MgFe2Ni3Sb3 [No. 156]
functional: DFT-r2SCAN
bulk elastic modulus: 112 GPa